DFT results

## C13H3BBr6F2N2S (P-1)
r²SCAN+rVV10 results
quadrupole coupling size (S): 30.3 MHz
highest NQR line (S): 16.2 MHz

## B11 TiAu, -1% (001) biaxial strain
r²SCAN results
lattice constant a: 3.294 Å
lattice constant c: 6.172 Å
density: 12.14 g/cm³
mean distance to the nearest neighbour: 2.714 Å
shortest distance from Ti to its first shell of neighbours: 2.714 Å
longest distance from Ti to its first shell of neighbours: 3.294 Å
measured: unstrained TiAu (TiCu type (B11), P4/nmm): a = 3.33 Å (room-temperature phase)

## cubic La2O3 (Ia-3)
r²SCAN results
specific heat at 300 K: 0.336 J/(g K)

## monoclinic Mg₂Cd₄Se₄TeS (No. 8)
PET-OMat-S (machine-learned potential) results
bulk modulus: 44 GPa

## monoclinic Sr₂CeBiO₆ (No. 14)
r²SCAN results
interband ε2 (3 eV): 0.93
interband ε2 (5 eV): 4.6

## monoclinic KCrHfS₄ (No. 6)
r²SCAN shifted to the HSE06 gap results
refractive index at 589 nm (perpendicular to the ab plane): 2.36
refractive index at 589 nm (along a): 2.89
refractive index at 589 nm (along b): 2.98

## orthorhombic Y₃Ga₂Sn₂ (No. 71)
r²SCAN results
bulk modulus: 73 GPa

## tetragonal Ta₆Bi₂O (No. 115)
r²SCAN+rVV10 results
bulk modulus: 187 GPa

## Y3Ru3Ga (Cmcm)
r²SCAN results
electrons per atom (filled shells, Ga 4p): 2.2
band centre from the Fermi level (filled shells, Ga 4p): -2.76 eV

## monoclinic CuPO₄ (No. 14)
r²SCAN shifted to the HSE06 gap results
calculated onset above band gap: 0.17 eV
onset of direct absorption at 10 per μm: 1.98 eV
direct absorption at 589 nm: 12 per μm
efficiency of an ideal solar cell 0.5 μm thick by direct absorption: 23.5 %

## orthorhombic Ta₅Ru (No. 65), uniaxial strain ε = +1.5% along [100]
HSE06 results
volume: 17.2 Å³/atom

## ZnIn2Se2S2 (P1), interstitial H
HSE06 results
remark: further charges may be stable
transition level above valence band (+1/-1): 2.09 eV
transition level below conduction band (+1/-1): 0.09 eV

## monoclinic Nb₉WO₂₅ (001) (No. 5), top layer O, then NbO and O
r²SCAN+U results
work function: 4.45 eV

## orthorhombic KCe₂S₆ (No. 71)
r²SCAN+rVV10 results
magnetisation: 0.052 T
spin polarisation at Fermi level: 100 %

## cubic La₁₂Co₆Al (No. 204)
r²SCAN results
log moment slope with log volume: 3.22
hydrostatic bulk modulus: 36.6 GPa

## CuMg2InS4 (I-42m), In vacancy
r²SCAN with HSE06 band edges results
remark: further charges may be stable
relaxation energy (electron capture at charge +1): 1.92 eV

## monoclinic CoRuTe₄ (No. 14)
r²SCAN results
bulk modulus: 83 GPa

## tetragonal FeSn₃ (No. 142)
r²SCAN results
electrons per atom (filled shells, Fe 3d): 6.8
band centre from the Fermi level (filled shells, Fe 3d): -2.53 eV
electrons per atom (filled shells, Sn 5s): 1.5
band centre from the Fermi level (filled shells, Sn 5s): -7.28 eV
electrons per atom (filled shells, Sn 5p): 2.6
band centre from the Fermi level (filled shells, Sn 5p): -3.42 eV

## orthorhombic Mg₂Ir₂Sn (No. 71)
r²SCAN results
elastic constant (C44): 23.2 GPa
elastic constant (C55): 49.0 GPa
elastic constant (C66): 68.8 GPa

## CuGaOSe (P3m1), at 7.5 GPa
HSE03 results
calculated band gap: 0.70 eV

## monoclinic MnTiSe₃ (No. 11)
r²SCAN+rVV10 results
nearest neighbours (Ti–Se): 2.37 Å
nearest neighbours (Mn–Se): 2.56 Å

## tetragonal AgAlSiSe₄ (001) (No. 82), top layer a half layer of Al, then 2 Se, from the bulk band edges
HSE06 results
surface electron affinity: 3.39 eV

## hexagonal BaCaHg₂Ge₂ (No. 187), (2,2) superlattice
PET-MAD-S 1.6 (machine-learned potential) results
bulk modulus: 46 GPa

## monoclinic Ag₈Ga₂Al (No. 12)
r²SCAN results
width of hyperbolic range: 0.00 eV
mean interband ε2 from 800 to 2500 nm: 37

## Al0.1875Ga0.8125N/Al0.3125Ga0.6875N on GaN(0001)
HSE06 with spin–orbit coupling results
remark: this method failed a lab check: barrier for holes
hole barrier from the first layer into the second: 0.0820 eV

## orthorhombic La₃Pt₂Au₃ (No. 63)
r²SCAN results
nearest neighbours (Pt–Au): 2.78 Å
nearest neighbours (La–Au): 2.98 Å
nearest neighbours (La–Pt): 3.05 Å

## tetragonal PuRhIrGe₂ (No. 119)
r²SCAN results
states at the Fermi level: 0.52 per eV per atom

## thortveitite-type Mn₂V₂O₇
PBEsol+U results
strongest infrared line: 627 cm-1
strongest infrared line's intensity: 3638 km/mol
total infrared intensity: 14863 km/mol
highest polar longitudinal frequency: 954 cm-1

## HgAsP (R3m)
r²SCAN+rVV10 results
rms displacement along one axis at 298 K (Hg): 0.263 Å
rms displacement along one axis at 298 K (As): 0.131 Å
rms displacement along one axis at 298 K (P): 0.132 Å

## monoclinic Cr₂TiSe₄ (No. 12)
r²SCAN results
mean Bader basin volume (Cr): 11.0 Å³
mean Bader basin volume (Ti): 11.1 Å³
mean Bader basin volume (Se): 27.3 Å³

## BaTeO4 (P21/c), holes
HSE06 with spin–orbit coupling results
highest power factor over relaxation time (300 K): 12 ×10¹⁰ W/(m K² s)
highest power factor over relaxation time (600 K): 24 ×10¹⁰ W/(m K² s)
highest power factor over relaxation time (900 K): 26 ×10¹⁰ W/(m K² s)

## CsCl-type CaHg
r²SCAN results
net moment: 0.00 μB/atom